Computed values

Calculations on MgZrIr2 (P4/mmm) with r²SCAN yield a DOS at EF of 0.17 per eV per atom.

Calculations on MgN6Sc2Zr3 (No. 12) with r²SCAN yield a DOS at EF of 0.20 per eV per atom.

With r²SCAN, we obtain for Al20V2Y (No. 227) a DOS at EF of 0.35 per eV per atom.

With r²SCAN, we obtain for NbNi4Ge2 (P42/mnm) a DOS at EF of 0.77 per eV per atom.

With r²SCAN, we obtain for IrPtSn2 (No. 164) a DOS at EF of 0.37 per eV per atom.

With r²SCAN, we obtain for YNi2Al5 (Immm) a DOS at EF of 0.28 per eV per atom.

With r²SCAN, we obtain for Ti2Ir (I4/mmm) a DOS at EF of 0.38 per eV per atom.

Calculations on RhPtZn4Ge2 (P-6m2) with r²SCAN yield a DOS at EF of 0.19 per eV per atom.

With r²SCAN, we obtain for Mo4Nb4V3 (No. 12) a DOS at EF of 0.92 per eV per atom.

With r²SCAN, we obtain for C3Cl2La3 (No. 14) a DOS at EF of 0.32 per eV per atom.

Calculations on HfZn5Zr6 (No. 71) with r²SCAN yield a DOS at EF of 0.72 per eV per atom.

Calculations on SnTaTe2 (No. 187) with r2SCAN+rVV10 yield a DOS at EF of 0.54 per eV per atom.

With r²SCAN, we obtain for Cr3Sc2Si4 (No. 14) a DOS at EF of 0.19 per eV per atom.

Calculations on Li3ZnGa (P21/m) with r²SCAN yield a DOS at EF of 0.23 per eV per atom.

Calculations on HfLi3Pu2Se6 (No. 12) with r²SCAN yield a DOS at EF of 0.55 per eV per atom.

With r²SCAN, we obtain for Ge4La2Pt3Y (No. 115) a DOS at EF of 0.36 per eV per atom.

Calculations on La3Pd13B2 (P6/mmm) with r²SCAN yield a DOS at EF of 0.31 per eV per atom.

With r²SCAN, we obtain for Tb5Ge3B (P63/mcm) a DOS at EF of 0.78 per eV per atom.

Calculations on C4Hf4Nb (No. 87) with r²SCAN yield a DOS at EF of 0.46 per eV per atom.

Calculations on YAu2Al3 (C2/m) with r²SCAN yield a DOS at EF of 0.30 per eV per atom.

With r²SCAN, we obtain for HfTiCu4Al2 (P4/mmm) a DOS at EF of 0.34 per eV per atom.

Calculations on CuAg7 (R-3m) with r²SCAN yield a DOS at EF of 0.26 per eV per atom.

With r²SCAN, we obtain for P4Se3Y8 (No. 12) a DOS at EF of 0.43 per eV per atom.

With r2SCAN+U, we obtain for double perovskite BaMn2NdO6 a DOS at EF of 0.094 per eV per atom.

With r²SCAN, we obtain for Na3Tl2RuO6 (C2/m) a DOS at EF of 0.21 per eV per atom.

With r²SCAN, we obtain for ordered Zr0.75Ti0.25N (No. 221) a DOS at EF of 0.37 per eV per atom.

With r2SCAN+rVV10, we obtain for francium phosphide (No. 194) a DOS at EF of 0.15 per eV per atom.

Calculations on CaIr2Ga3 (Cmcm) with r²SCAN yield a DOS at EF of 0.42 per eV per atom.

With r²SCAN, we obtain for AuCuTiZr (No. 99) a DOS at EF of 0.60 per eV per atom.

With r²SCAN, we obtain for Y2RuGe (Amm2) a DOS at EF of 0.46 per eV per atom.

Calculations on Ag2As4Sr3 (No. 12) with r2SCAN+rVV10 yield a DOS at EF of 0.11 per eV per atom.

With r²SCAN, we obtain for Ag4GeMg5 (No. 123) a DOS at EF of 0.28 per eV per atom.